Simulation summary

orthorhombic La3Mg4Cu4 [Immm, #71]
functional: DFT (r2SCAN)
real part of the dielectric function at 633 nm: -12
imaginary dielectric function ε2(633 nm): 19

tetragonal CrZn8 [I4/mmm, #139]
functional: DFT (r2SCAN)
real part of the dielectric function at 633 nm: -18
imaginary dielectric function ε2(633 nm): 26

tetragonal Nb2PtSn [P4/mmm, #123]
functional: DFT (r2SCAN)
real part of the dielectric function at 633 nm: -4.1
imaginary dielectric function ε2(633 nm): 19

tetragonal Nb5Mo4Rh [P4/mmm, #123]
functional: DFT (r2SCAN)
real part of the dielectric function at 633 nm: -9.3
imaginary dielectric function ε2(633 nm): 27

rhombohedral VCrC2 [R-3m, #166]
functional: DFT (r2SCAN)
real part of the dielectric function at 633 nm: 9.0
imaginary dielectric function ε2(633 nm): 28

PaSc3Tc3 [R3m]
functional: DFT (r2SCAN)
real part of the dielectric function at 633 nm: 11
imaginary dielectric function ε2(633 nm): 30

tetragonal Zr2AlSb3 [P-4m2, #115]
functional: DFT (r2SCAN)
real part of the dielectric function at 633 nm: 12
imaginary dielectric function ε2(633 nm): 13

tetragonal La2ScSi2 [P4/mbm, #127]
functional: DFT (r2SCAN)
real part of the dielectric function at 633 nm: 5.2
imaginary dielectric function ε2(633 nm): 21

tetragonal CaPt2Sn2 [P4/nmm, #129]
functional: DFT (r2SCAN)
real part of the dielectric function at 633 nm: -10
imaginary dielectric function ε2(633 nm): 13

tetragonal BaPd2InGa [P4/nmm, #129]
functional: DFT (r2SCAN)
real part of the dielectric function at 633 nm: -12
imaginary dielectric function ε2(633 nm): 14

monoclinic KAg2Sb2 [C2/m, #12]
functional: r2SCAN+rVV10
real part of the dielectric function at 633 nm: 7.8
imaginary dielectric function ε2(633 nm): 14

ScTi3Co4 [P4/mmm]
functional: DFT (r2SCAN)
real part of the dielectric function at 633 nm: 13
imaginary dielectric function ε2(633 nm): 20

Ta2NbMn3 [P4/mmm]
functional: DFT (r2SCAN)
real part of the dielectric function at 633 nm: 22
imaginary dielectric function ε2(633 nm): 38

orthorhombic Ca3Pd [Cmcm, #63]
functional: DFT (r2SCAN)
real part of the dielectric function at 633 nm: -8.6
imaginary dielectric function ε2(633 nm): 6.1

tetragonal MoPd2Ag [P4/mmm, #123]
functional: DFT (r2SCAN)
real part of the dielectric function at 633 nm: -1.4
imaginary dielectric function ε2(633 nm): 25

hexagonal HfInH [P-6m2, #187]
functional: DFT (r2SCAN)
real part of the dielectric function at 633 nm: 6.8
imaginary dielectric function ε2(633 nm): 19

V5Mo4Rh [P4/mmm]
functional: DFT (r2SCAN)
real part of the dielectric function at 633 nm: -6.4
imaginary dielectric function ε2(633 nm): 28

orthorhombic Pd3Se [Immm, #71]
functional: DFT (r2SCAN)
real part of the dielectric function at 633 nm: -0.06
imaginary dielectric function ε2(633 nm): 20

monoclinic La2Ag3Sn2 [C2/m, #12]
functional: DFT (r2SCAN)
real part of the dielectric function at 633 nm: 3.1
imaginary dielectric function ε2(633 nm): 16

Zr2Au2Ga3 [Cmcm]
functional: DFT (r2SCAN)
real part of the dielectric function at 633 nm: 3.4
imaginary dielectric function ε2(633 nm): 28

Sc3GaN [Pm-3m]
functional: DFT (r2SCAN)
real part of the dielectric function at 633 nm: 2.4
imaginary dielectric function ε2(633 nm): 26

tetragonal Sc2PdGa9 [P4/mmm, #123]
functional: DFT (r2SCAN)
real part of the dielectric function at 633 nm: -14
imaginary dielectric function ε2(633 nm): 37

Mg8ZnAl2 [Immm]
functional: DFT (r2SCAN)
real part of the dielectric function at 633 nm: -34
imaginary dielectric function ε2(633 nm): 31

tetragonal Th2Rh5Ge2 [P4/mmm, #123]
functional: DFT (r2SCAN)
real part of the dielectric function at 633 nm: 1.5
imaginary dielectric function ε2(633 nm): 27